Simulation summary

ThRu2 in P63/mmc, #194 was studied in PBEsol, where its total magnetic moment equals 0.00 μB/formula unit. Within r2SCAN, Pd2Cd5 in Ibam, #72 is found to have a total spin moment of 0.00 μB per formula unit. CsCl-type HfCo was studied in PBE, where its magnetic moment equals 0.92 μB per formula unit. UAgP2 in I4/mmm was studied in HISS (remark: another spin order may be lower), where its total spin moment equals 2.22 μB per formula unit. Ca5NiCd4 in P-1, #2 was studied in r2SCAN, where its total magnetic moment equals 0.00 μB/formula unit. Within vdW-DF3-opt2, CaBi2Te4 in R-3m, #166 is found to have a magnetic moment of 0.00 μB per formula unit. Within HSE06, Na2MnGeS4 in I-4, #82 is found to have a total spin moment per formula unit of 0.00 μB. Within MS1, MnCoPtGa in F-43m, #216 is found to have a net magnetic moment of 5.05 μB/formula unit.